Simulation summary

When Bi2Sn3Te2S4 (R-3m) is calculated with r²SCAN+rVV10, the exfoliation energy is 19.2 meV/Å², the exfoliation energy is 26 meV/atom and the layer ionisation energy is 4.86 eV.

When Sb2Te2S (R-3m) is calculated with r²SCAN+D4, the exfoliation energy is 16.0 meV/Å², the depth of a free layer's highest filled level below the vacuum's is 5.113 eV, the net moment of a free layer is 0 μB per nm², the theoretical excess of a free layer's least direct gap over its band gap is 0.19 eV and the theoretical excess of a free layer's band gap over the crystal's is 0.61 eV.

We ran r²SCAN+D4 on Ge4As2Te7 (R-3m) and found that its exfoliation energy is 16.9 meV/Å².

When V10S21 (P-1) is calculated with r²SCAN+rVV10, the exfoliation energy is 20.3 meV/Å².

When IrF4 (P2_1/c) is calculated with r²SCAN+rVV10, the exfoliation energy is 22.8 meV/Å², the exfoliation energy is 59 meV/atom and the layer ionisation energy is 8.23 eV.

We ran r²SCAN+rVV10 on Ta3Te2 (I4/mmm) and found that its exfoliation energy is 30.3 meV/Å², its exfoliation energy is 73 meV/atom, its layer states at Fermi level is 0.43 per eV per atom, its layer work function is 3.78 eV and its layer thickness between outermost nuclei is 6.01 Å.

We ran r²SCAN+rVV10 on C4H6N2O7SSr (P-1) and found that its exfoliation energy is 36.4 meV/Å², its exfoliation energy is 54 meV/atom, its layer ionisation energy is 6.35 eV and its layer electron affinity is 2.97 eV.

We ran r²SCAN+rVV10 on Ti2PTe2 (R-3m) and found that its exfoliation energy is 22.6 meV/Å².